We ran r²SCAN, at 300 K with vibrations on ScSbO4 (P21/c) and found that its equilibrium volume at 300 K (r2SCAN + phonons) is 11.92 Å³ per atom.

We ran r2SCAN meta-GGA on intermetallic HfTaNb6 (Amm2) and found that its ratio of absorption cross-section to particle volume for a small sphere suspended in water at wavelengths of 400 to 700 nm is 16 μm²/μm³ and its ratio of absorption cross-section to particle volume for a small sphere suspended in water at wavelengths of 700 to 1350 nm is 3.4 μm²/μm³.

We ran r²SCAN+rVV10 on 2H-NbTe2 (P63/mmc) and found that its 4d-projected local density of states at the Fermi level per eV per niobium atom is 0.92, its 5s-projected local density of states at the Fermi level per eV per tellurium atom is 0.012 and its 5p-projected local density of states at the Fermi level per eV per tellurium atom is 0.20.

We ran r²SCAN with HSE06 band edges on a Ru interstitial (Ru(i)) in cubic dysprosium(III) oxide (remark: further charges may be stable; 4f levels left out) and found that its (+3/+4) charge transition level above the VBM is 0.65 eV, its (+3/+4) charge transition level below the CBM is 4.83 eV, its (+2/+3) charge transition level above the VBM is 1.48 eV, its (+2/+3) charge transition level below the CBM is 4.00 eV, its (+1/+2) charge transition level above the VBM is 3.56 eV and its (+1/+2) charge transition level below the CBM is 1.92 eV.

When Cl on O's site in BaTi2O5 (Pnma) (site 4c at 0.1 0.25 0.92) is calculated with DD-RSH-CAM (remark: further charges may be stable), the (0/+1) charge transition level above the VBM is 4.32 eV.

When a S antisite on the O site (SO) in Y4Si2O7S3 (I41/amd) (reduced coordinates (0, 0.25, 0.15), position 8e) is calculated with HSE06 hybrid DFT, the (−2/0) charge transition level above the VBM is 3.42 eV and the (−2/0) charge transition level below the CBM is 0.12 eV.

We ran r²SCAN+rVV10 on SrSn3S4 (strontium tin sulfide) (Pm) and found that its Sn 5s PDOS per atom integrated over occupied states is 1.8, its occupied Sn 5s band center relative to the valence band maximum is -5.62 eV, its Sn 5p PDOS per atom integrated over occupied states is 1.8, its S 3p PDOS per atom integrated over occupied states is 4.8 and its occupied S 3p band center relative to the valence band maximum is -2.87 eV.

When intermetallic Sr4Rh2CuZn (P-6m2) is calculated with r²SCAN+rVV10, the first-neighbor distance r(Rh–Cu) is 2.47 angstrom, the first-neighbor distance r(Rh–Zn) is 2.47 angstrom and the first-neighbor distance r(Sr–Rh) is 3.15 angstrom.